compound & symmetry & method & result \\
\hline
PbSn3O8 & Cmmm & DFT-r2SCAN & unit cell volume 301.9 Å³; number of atoms in the cell 24; volume per atom 12.58 Å³ \\
Rh3Zn2Sb & P-3m1 & DFT-PBEsol & unit cell volume (6 atoms) 85.98 Å³ \\
Rb2KNb3O9 & P3m1 & DFT-HSE06 & volume of the conventional unit cell (15 atoms) 201.1 Å³ \\
VAu & P21/m & DFT-PBEsol & unit cell volume (Z = 2) 61.25 Å³ \\
AgCuIn2 & P-6m2 & DFT-r2SCAN & cell volume 76.78 Å³; number of atoms in the cell 4; volume per atom 19.20 Å³ \\
Zn3Se2Te & P31m & MACE-MPA-0 (machine-learned potential) & cell volume 307.9 Å³; number of formula units Z 2; volume per atom 25.66 Å³ \\
Nb2Se5 & I4/mmm & GFN1-xTB (tight binding) & unit cell volume (14 atoms) 522.8 Å³ \\
TiGe & F-43m & DFT-PBEsol & cell volume V (8 atoms) 191.3 Å³; volume per atom 23.91 Å³ \\
CdBe7S5Se3 & P3m1 & DFT-PBEsol & unit-cell volume 261.7 Å³; number of atoms in the cell 16 \\
Rb2MoCl4Br2 & I4/mmm & DFT (LDA) & unit-cell volume 467.7 Å³; number of atoms in the cell 18 \\
TiNb10Cu & P4mm & DFT-r2SCAN & conventional cell volume (Z = 1) 208.8 Å³ \\
In4Ga4Se7Te & P3m1 & rev-vdW-DF2 & volume of the conventional unit cell (16 atoms) 449.1 Å³; volume per atom 28.07 Å³ \\